Calculated properties

CdGe₃Br₈ (R-3m) was studied in r²SCAN+rVV10, where its mean Bader atomic volume of cadmium equals 16.9 Å3, its mean Bader atomic volume of germanium equals 17.5 Å3 and its mean Bader atomic volume of bromine equals 34.9 Å3. Within r²SCAN+rVV10, BaCaCdBi₂ (Cmc2₁) is found to have a mean Bader atomic volume of barium of 31.2 Å3, a mean Bader atomic volume of calcium of 15.6 Å3, a mean Bader atomic volume of cadmium of 26.8 Å3 and a mean Bader atomic volume of bismuth of 49.2 Å3. Within r²SCAN, LaCrFe₁₁ (Imm2) is found to have a mean Bader atomic volume of lanthanum of 19.6 Å3, a mean Bader atomic volume of chromium of 12.3 Å3 and a mean Bader atomic volume of iron of 13.4 Å3. Rb₃Li(SeO₃)₂ (P-3m1) was studied in r²SCAN, where its mean Bader atomic volume of rubidium equals 25.2 Å3, its mean Bader atomic volume of lithium equals 4.1 Å3, its mean Bader atomic volume of selenium equals 20.2 Å3 and its mean Bader atomic volume of oxygen equals 17.1 Å3.